We ran r2SCAN+rVV10 on ammonium hexachloroplatinate (Fm-3m, no. 225) and found that its number of electrons in occupied 2p states per N atom is 4.2, its occupied N 2p band center relative to the valence band maximum is -7.58 eV, its number of electrons in occupied 1s states per H atom is 0.4, its occupied H 1s band center relative to the valence band maximum is -7.58 eV, its number of electrons in occupied 5d states per Pt atom is 8.0 and its occupied Pt 5d band center relative to the valence band maximum is -3.26 eV. We ran r2SCAN with HSE06 band edges on a Te-on-As substitution (TeAs) in Ti2Ir2BiAs (Pm, no. 6) (1b position, fractional coordinates 0.62, 0.5, 0.39, optimal growth conditions for forming the defect) (remark: further charges may be stable) and found that its defect formation energy ΔH_D,q (q = +1, E_F = E_V) is -0.50 eV and its defect formation energy ΔH_D,q (q = 0, E_F = E_V) is 0.67 eV. When TiIrCuZn (I-4m2, no. 119) is calculated with r2SCAN, the DOS(E_F) is 0.43 per eV per atom. We ran HSE06 with spin–orbit coupling on free carriers (electrons) in SrTi2O5 (Cmcm, no. 63) and found that its Seebeck coefficient at 900 K and a carrier concentration of 1e+18 cm⁻³ is -765 uV/K, its Seebeck coefficient at 900 K and a carrier concentration of 1e+19 cm⁻³ is -567 uV/K, its Seebeck coefficient at 900 K and a carrier concentration of 1e+20 cm⁻³ is -369 uV/K and its Seebeck coefficient at 900 K and a carrier concentration of 1e+21 cm⁻³ is -180 uV/K.